AgZnPS4 in I-4, hole transport / r2SCAN with spin–orbit coupling / maximum power factor per unit relaxation time (PF/τ) at room temperature 15 ×10¹⁰ W/(m K² s) / maximum power factor per unit relaxation time (PF/τ) at 600 K 37 ×10¹⁰ W/(m K² s) / maximum power factor per unit relaxation time (PF/τ) at 900 K 46 ×10¹⁰ W/(m K² s)